Computed values

* Al1 Co5 in #65: MACE-MPA-0 (machine-learned potential) bulk modulus 169 GPa
* Fe1 P1 S1 in #31: r2SCAN bulk modulus 148 GPa
* alpha-B6O: r2SCAN+rVV10 bulk modulus 238 GPa [experimental value: bulk modulus 180 GPa]
* ZrTaAl in P63/mmc: r2SCAN bulk modulus 144 GPa